Simulation summary

Within PET-OMAD-S (machine-learned potential), PtPdGe2 (space group Pmn21) is found to have a unit-cell volume of 127.9 Å³ and a number of formula units Z of 2. Within r²SCAN+rVV10, monoclinic K28H26O (space group No. 8) is found to have a unit-cell volume of 2489 Å³ and a number of atoms in the cell of 110.